First-principles data

With r²SCAN+U+rVV10, we obtain for V6O5F19 (space group Cm) a unit cell volume of 712.8 Å³ and a number of formula units Z of 2.
Calculations on In2GaAlSb2P2 (space group P1) with PBEsol yield a conventional cell volume of 213.4 Å³ and a number of atoms in the cell of 8.
Calculations on altaite (lead telluride) with PBE yield a conventional cell volume of 283.4 Å³ and a number of formula units Z of 4.
Calculations on Cd2As3I (space group C2/c) with PET-OMat-S (machine-learned potential) yield a volume of the unit cell of 677.1 Å³ and a number of atoms in the cell of 24.
Calculations on LiRuGa2 (space group Fm-3m) with revTPSS yield a volume of the conventional unit cell (16 atoms) of 213.0 Å³.
Calculations on B2 NiTi (space group Pm-3m) with PBE yield a cell volume V (2 atoms) of 27.26 Å³.
With PBE, we obtain for B2 WMo (space group Pm-3m) a unit cell volume of 31.84 Å³, a number of atoms in the cell of 2 and a volume per atom of 15.92 Å³.
With BEEF-vdW, we obtain for 9R-barium ruthenate a unit cell volume (hexagonal axes, Z = 9) of 646.2 Å³ and a volume per atom of 14.36 Å³.
Calculations on Al4TeS3 (space group Pm-3m) with PBEsol yield a conventional cell volume of 152.7 Å³ and a number of formula units Z of 1.
Calculations on Nb2CBi2 (space group R-3m) with r²SCAN+D4 yield a cell volume V (hexagonal axes, 15 atoms) of 315.2 Å³.
Calculations on SrCuPbO4 (space group I4mm) with PBEsol yield a unit cell volume of 177.7 Å³ and a number of atoms in the cell of 14.
Calculations on rubidium plutonium iodide (RbPu3I8) (space group R-3m) with r²SCAN+rVV10 yield a cell volume (hexagonal axes, 36 atoms) of 1629 Å³ and a volume per atom of 45.26 Å³.
With PET-OMat-S (machine-learned potential), we obtain for GeBiSbSe4 (space group I-4m2) a unit-cell volume (14 atoms) of 388.6 Å³.
Calculations on Ga5PAs2Sb2 (space group Imm2) with SOGGA yield a unit cell volume of 480.1 Å³, a number of formula units Z of 2 and a volume per atom of 24.01 Å³.
Calculations on Na2ZnGe2S6 (space group Cc) with RPBE (remark: it relaxed far from the starting structure) yield a unit cell volume (Z = 4) of 1151 Å³ and a volume per atom of 26.17 Å³.
With r2SCAN, we obtain for the Ru-Zr-Sn compound Ru2ZrSn (space group P4/mmm) a unit cell volume (4 atoms) of 66.60 Å³ and a volume per atom of 16.65 Å³.